According to PBEsol, InBi (indium monobismuthide) (space group P21/m) (2/2 superlattice) has an average bond length from Bi to its 6 closest atoms of 3.284 Å and an average bond length from In to its 6 closest atoms of 3.237 Å.